La2NiSn4 intermetallic (Amm2, no. 38); r²SCAN; stiffness coefficient c11: 132 GPa; stiffness coefficient c12: 37.2 GPa; stiffness coefficient c13: 46.3 GPa; stiffness coefficient c22: 114 GPa; stiffness coefficient c23: 49.5 GPa; stiffness coefficient c33: 83.0 GPa